Computed values

We ran PBEsol on SnGe₇ (P4̄3m) and found that its conventional cell volume is 194.8 Å³ and its number of formula units Z is 1.
When GaAl₃Ag₄Te₈ (P1) is calculated with HSE06, the conventional cell volume (16 atoms) is 487.3 Å³.
When GaIn₂AsSb₂ (P4̄m2) is calculated with PBEsol, the conventional cell volume is 364.7 Å³ and the number of formula units Z is 2.
We ran PBEsol on W₄V₃ (R3̄) and found that its conventional cell volume (hexagonal axes, 42 atoms) is 605.7 Å³ and its volume per atom is 14.42 Å³.
When cubic InN is calculated with r2SCAN, the conventional cell volume (Z = 4) is 125.3 Å³.
When K₂RbOCl (P4/mbm) is calculated with r2SCAN, the conventional cell volume is 278.4 Å³ and the number of atoms in the cell is 10.
We ran r2SCAN+rVV10 on Al₂Se₃ (Cc) and found that its conventional cell volume is 495.6 Å³, its number of formula units Z is 4 and its volume per atom is 24.78 Å³.
When ZnMg₂P₂ (Cmc2₁) is calculated with r2SCAN, the conventional cell volume is 360.6 Å³ and the number of atoms in the cell is 20.
We ran SOGGA on RhIrSrO₆ (P3̄1m) and found that its conventional cell volume is 244.5 Å³ and its number of formula units Z is 2.
We ran r2SCAN+rVV10 on Rb₆H₂ICl₃ (C2/m) and found that its conventional cell volume is 853.0 Å³ and its number of atoms in the cell is 24.
We ran r2SCAN+rVV10 on CdHg₂MgTe₄ (I4̄2m) and found that its conventional cell volume (16 atoms) is 549.4 Å³ and its volume per atom is 34.34 Å³.
We ran r2SCAN on SnHgAs₂ (I4̄2d) and found that its conventional cell volume (16 atoms) is 456.3 Å³ and its volume per atom is 28.52 Å³.
When N₄H₄Cl₄ (P1̄) is calculated with r2SCAN+rVV10, the conventional cell volume (Z = 1) is 174.2 Å³ and the volume per atom is 14.52 Å³.
When Ru₇Mo (P6̄m2) is calculated with PBEsol, the conventional cell volume (8 atoms) is 108.5 Å³.
When Pb₂Zr₉C₈ (P3̄m1) is calculated with r2SCAN, the conventional cell volume is 289.2 Å³ and the number of atoms in the cell is 19.
When Au₃Pd₂ (C2/c) is calculated with r2SCAN, the conventional cell volume is 328.6 Å³ and the number of atoms in the cell is 20.